DFT results

Crystal	Symmetry	Theory	Remark	Result
MgAgPdZn	Pmmm	SG4	-	unit cell volume 61.41 Å³; number of atoms in the cell 4
Sn5Se7	C2/m	r2SCAN meta-GGA	-	unit cell volume (Z = 2) 662.9 Å³; volume per atom 27.62 Å³
Nb4CoSi	P4/mcc	DFT (PBEsol)	-	unit cell volume (Z = 2) 188.2 Å³
Cd4Hg2Se4TeS	Cm	r2SCAN meta-GGA	-	unit cell volume 706.8 Å³; number of atoms in the cell 24; volume per atom 29.45 Å³
La12Ru2Ag5	Immm	r2SCAN meta-GGA	-	unit cell volume (38 atoms) 1147 Å³
Pb2HfTiO6	P4mm	MACE-MPA-0 (machine-learned potential)	-	unit cell volume (10 atoms) 139.6 Å³
ZrSi3O8	R3m	rigid-ion Morse (force field)	-	unit cell volume (hexagonal axes, Z = 3) 736.6 Å³; volume per atom 20.46 Å³
LiNbIrAl	F-43m	vdW-DF-C09	-	unit cell volume 230.8 Å³; number of atoms in the cell 16; volume per atom 14.42 Å³
LuMnNiGe2	I-4m2	DFT (PBEsol)	-	unit cell volume 153.7 Å³; number of atoms in the cell 10
GeMoO5	P4/n	r2SCAN meta-GGA	-	unit cell volume 174.4 Å³; number of formula units Z 2
NaAgF2	R-3m	r2SCAN meta-GGA	-	unit cell volume (hexagonal axes, Z = 3) 158.9 Å³
Cd2SnGeP3As	P1	DFT (PBEsol)	-	unit cell volume 194.3 Å³; number of formula units Z 1; volume per atom 24.29 Å³
Li2ZnAl2O5	P21	r2SCAN meta-GGA	-	unit cell volume 208.0 Å³; number of atoms in the cell 20
InAsTe	Pnma	r2SCAN+rVV10	-	unit cell volume 362.6 Å³; number of atoms in the cell 12; volume per atom 30.22 Å³
CaPbF4	P4/mmm	HSE06 hybrid DFT	-	unit cell volume 93.42 Å³; number of atoms in the cell 6; volume per atom 15.57 Å³
CoVTe2	Cmce	r2SCAN+rVV10	-	unit cell volume 713.6 Å³; number of atoms in the cell 32; volume per atom 22.30 Å³
Bi2RuFeO6	Pmm2	rev-vdW-DF2	doubtful	unit cell volume 133.6 Å³; number of formula units Z 1
BaTiP2O8	P-3m1	DFT-LDA	-	unit cell volume 162.9 Å³; number of formula units Z 1; volume per atom 13.58 Å³
CsRhS2	R3m	DFT (PBE)	-	unit cell volume (hexagonal axes, 12 atoms) 274.2 Å³
Ga2AsSb	I-42d	PET-OMat-S (machine-learned potential)	-	unit cell volume 428.2 Å³; number of atoms in the cell 16
Hf3TaFe4	P4/mmm	PET-OMat-S (machine-learned potential)	-	unit cell volume (8 atoms) 121.1 Å³
tetradymite-type Bi2Te2Se	R-3m	DFT-LDA	-	unit cell volume (hexagonal axes, Z = 3) 467.9 Å³
Ga3Al2P3Sb2	Cm	DFT (PBEsol)	-	unit cell volume 470.7 Å³; number of formula units Z 2; volume per atom 23.54 Å³
YNi4Hg	F-43m	r2SCAN meta-GGA	-	unit cell volume (24 atoms) 339.6 Å³